Computed values

## zircon ScVO₄, vanadium-on-scandium antisite defect
HSE results
remark: further charges may be stable
(+2/+1) CTL above the VBM: 1.04 eV
(+2/+1) CTL below the CBM: 3.20 eV
(+1/0) CTL above the VBM: 1.89 eV
(+1/0) CTL below the CBM: 2.35 eV

## amorphous hafnium-silicon-nitrogen-oxygen (18.2 at.% Hf, 18.2 at.% Si, 18.2 at.% N and 45.5 at.% O), hafnium-site tantalum, ⟨…⟩ over sites
r²SCAN results
remark: the same calculation in HSE06 failed its lab check in oxides; a learned potential made the glass
(+1/0) CTL above the VBM: 2.76 eV
(0/-1) CTL above the VBM: 3.08 eV
(+1/-1) CTL above the VBM: 2.92 eV

## β-GeSe₂ [P2₁/c, No. 14], selenium-site oxygen, on the 4e position, fractional coordinates 0.43, 0.17, 0.4
r2SCAN+rVV10 with HSE06 band edges results
(0/-2) CTL above the VBM: 2.32 eV
(0/-2) CTL below the CBM: 0.12 eV

## anti-CdCl2-type Cs₂O [R-3m, No. 166], cesium-site barium
HSE results
(+1/0) CTL above the VBM: 2.08 eV
(+1/0) CTL below the CBM: 0.18 eV

## chalcopyrite AgGaS2 [I-42d], Ga vacancy
r2SCAN with HSE06 band edges results
remark: further charges may be stable
(+2/+1) CTL above the VBM: 0.01 eV
(+2/+1) CTL below the CBM: 2.24 eV
(-1/-2) CTL above the VBM: 1.14 eV
(-1/-2) CTL below the CBM: 1.11 eV

## thortveitite (Sc2Si2O7) [C2/m], Mg on Sc's site
DD-RSH-CAM results
remark: further charges may be stable
(0/-1) CTL above the VBM: 2.30 eV
(0/-1) CTL below the CBM: 6.41 eV

## wurtzite AlN [P63mc], vacancy of Al next to interstitial H
PBE0 results
(+1/0) CTL above the VBM: 1.43 eV
(0/-1) CTL above the VBM: 2.26 eV
(-1/-2) CTL above the VBM: 2.67 eV

## Rb2Cu2TiS4 [P42/mcm], F on S's site
HSE results
remark: further charges may be stable
(+1/0) CTL above the VBM: 1.60 eV
(+1/0) CTL below the CBM: 1.04 eV

## stannite CuZn₂InS₄, copper-site magnesium
r2SCAN with HSE06 band edges results
(+1/0) CTL above the VBM: 2.02 eV
(+1/0) CTL below the CBM: 0.03 eV

## YAl₃N₄ [Cm, No. 8], missing nitrogen atom, at (0.57, 0, 0.27), Wyckoff 2a
r2SCAN with HSE06 band edges results
remark: further charges may be stable
(0/-1) CTL above the VBM: 3.34 eV
(0/-1) CTL below the CBM: 0.37 eV

## MgCdTe₂ [R3m, No. 160], missing magnesium atom
HSE results
remark: further charges may be stable
(+2/0) CTL above the VBM: 0.50 eV
(+2/0) CTL below the CBM: 1.72 eV
(0/-1) CTL above the VBM: 0.69 eV
(0/-1) CTL below the CBM: 1.53 eV
(-1/-2) CTL above the VBM: 0.78 eV
(-1/-2) CTL below the CBM: 1.44 eV

## amorphous indium-oxygen (40 at.% In and 60 at.% O), missing indium atom, ⟨…⟩ over sites
HSE results
remark: this method failed its lab check; a learned potential made the glass; often metastable
(-1/-2) CTL above the VBM: 2.21 eV
(-1/-2) CTL below the CBM: -0.09 eV

## amorphous silicon-oxygen (33.3 at.% Si and 66.7 at.% O), silicon-site lutetium, ⟨…⟩ over sites
r²SCAN results
remark: the same calculation in HSE06 failed its lab check; a learned potential made the glass
(0/-1) CTL above the VBM: 1.30 eV

## CaGa₂As₂ [R-3m, No. 166], arsenic-site selenium
HSE results
(+1/0) CTL above the VBM: 0.39 eV
(+1/0) CTL below the CBM: 0.01 eV

## Ba2Sn [Pnma], C on Sn's site
DD-RSH-CAM results
remark: further charges may be stable
(+2/0) CTL above the VBM: 0.03 eV
(+2/0) CTL below the CBM: 0.21 eV

## Ruddlesden-Popper Rb₂CdCl₄, cadmium-on-rubidium antisite defect
HSE results
(+1/-1) CTL above the VBM: 3.55 eV
(+1/-1) CTL below the CBM: 1.03 eV

## yavapaiite-type BaGe(PO₄)₂, oxygen self-interstitial
r2SCAN with HSE06 band edges results
remark: further charges may be stable
(+1/0) CTL above the VBM: 1.47 eV
(+1/0) CTL below the CBM: 5.07 eV
(0/-2) CTL above the VBM: 3.37 eV
(0/-2) CTL below the CBM: 3.17 eV

## NdBi2O4Br [P4/mmm], Se on Br's site
r2SCAN with HSE06 band edges results
remark: 4f levels left out
(0/-1) CTL above the VBM: 1.11 eV
(0/-1) CTL below the CBM: 1.03 eV

## fergusonite YNbO₄ [C2/c, No. 15], missing niobium atom
HSE results
(-1/-2) CTL above the VBM: 2.45 eV
(-1/-2) CTL below the CBM: 2.79 eV

## InGa₇N₈ [Cm, No. 8], nitrogen-site carbon, at (0.69, 0, 0.0), Wyckoff 2a
r2SCAN with HSE06 band edges results
remark: further charges may be stable
(0/-1) CTL above the VBM: 0.75 eV
(0/-1) CTL below the CBM: 1.94 eV

## BiMg₂O₂(PO₄) [Pnma, No. 62], interstitial hydrogen atom
HSE results
(+1/-1) CTL above the VBM: 3.84 eV
(+1/-1) CTL below the CBM: 1.24 eV

## C₁₆H₁₅NO₃S₂ [P-1, No. 2], oxygen-site fluorine, crystallographic site 2i, (x, y, z) = (0.31, 0.59, 0.28)
r2SCAN+rVV10 with HSE06 band edges results
(+1/0) CTL above the VBM: 0.46 eV
(+1/0) CTL below the CBM: 2.89 eV
(0/-1) CTL above the VBM: 0.87 eV
(0/-1) CTL below the CBM: 2.48 eV

## barytocalcite BaCa(CO₃)₂, calcium-on-barium antisite defect
r2SCAN with HSE06 band edges results
(+1/0) CTL above the VBM: 1.09 eV
(+1/0) CTL below the CBM: 5.63 eV
(0/-2) CTL above the VBM: 5.54 eV
(0/-2) CTL below the CBM: 1.18 eV

## Cu₂InAlSe₄ [I-4, No. 82], copper-on-indium antisite defect
HSE results
(0/-1) CTL above the VBM: 0.32 eV
(0/-1) CTL below the CBM: 1.15 eV
(-1/-2) CTL above the VBM: 0.94 eV
(-1/-2) CTL below the CBM: 0.52 eV